formula; space group; system; functional; remark; result
potassium thallium ruthenium chloride (KTl2RuCl6); Pmmn, #59; -; r²SCAN+rVV10; -; "main component V_zz of the EFG tensor at K 0.71 ×10²¹ V/m²; EFG asymmetry (K) 0.87; modulus of the potassium nuclear quadrupole coupling e²Qq/h 1.04 MHz; highest zero-field quadrupole resonance frequency of the K nuclei 0.580 MHz; main component V_zz of the EFG tensor at Tl -3.43 ×10²¹ V/m²; EFG asymmetry (Tl) 0.48"
MnCo2B4; Immm; double counting: fixed, kelvin: 600; r²SCAN+DMFT at 600 K with a fixed double counting; -; smaller of the magnetic-ion shares of the valence and conduction band edge states in DMFT, taken as 0 when no gap exists or a wide band sets it 0.00 %
α-W2La2O9; -; point defect Mg_{La}, 2i site at (0.34, 0.85, 0.74), under the growth conditions most favorable for the defect; r²SCAN with HSE06 band edges; further charges may be stable; "formation energy E_f of the defect with charge +2 for a Fermi level at the top of the valence band 1.03 eV; formation energy E_f of the defect with charge +1 for a Fermi level at the top of the valence band 1.91 eV; formation energy E_f of the defect with charge 0 for a Fermi level at the top of the valence band 2.95 eV; formation energy E_f of the defect with charge -1 for a Fermi level at the top of the valence band 4.17 eV"
AgLa3SiSe7; P63, #173; -; r2SCAN; -; "maximum phonon frequency 450 1/cm; highest LO phonon frequency at Γ 447 1/cm; average phonon frequency 144 1/cm; Debye characteristic temperature from the first moment of the phonon spectrum 277 K; largest phonon band gap 168 1/cm; zero-point energy 26.9 meV atom⁻¹"
orthorhombic InOF(100) covered by hexagonal C(0001); -; -; r²SCAN+rVV10 with HSE06 band edges; this method failed a lab check: a barrier's change between two metals on one substrate; "electron injection barrier 0.09 eV; hole injection barrier 3.05 eV"
intermetallic Ba2Au2In; Immm, #71; -; PBEsol; -; mean atomic volume 29.3 Å³ per atom
beta-Si3N4; P63/m; N vacancy, site 2c at 1/3 2/3 0.25; r²SCAN with HSE06 band edges; further charges may be stable; "(2-/3-) CTL above the VBM 5.51 eV; (2-/3-) CTL below the CBM 0.25 eV"
SrZnBi2; I4/mmm; -; Meep, on r²SCAN; -; "WGP extinction ratio at 365 nm 31.6 dB; 365 nm transmittance as a wire-grid polarizer 66 %"